DFT results

crystal  symmetry  system  theory  result
AuCu2KF8  C2/m  -  r²SCAN  volume 14 Å³/atom
RhPS  R3  -  r²SCAN  formation energy -0.9 eV/atom
Ta2CdBa3O9  P-3m1  -  HSE06  formation energy -2.9 eV/atom
SnCu2RaTe4  I222  -  r2SCAN+rVV10  volume 34 Å³/atom
L12 Rh3Nb  -  -  PBEsol  phonon-limited resistivity at 300 K 8 μΩ cm
WSSe  P-3m1  sheet, 4 layers  r2SCAN+D3(BJ)  cleavage energy 0.5 J/m2
MoReS4  Cm  sheet, 1 layer  PBE+D3(BJ)  cleavage energy 0.6 J/m2
LiCaNi4  F-43m  double counting: fixed, kelvin: 600  PBEsol+DMFT at 600 K with a fixed double counting  magnetic ions' share of the states at the poorer edge of the gap by DMFT, taken as 0 if there is no gap or a wide band sets it 0.0 %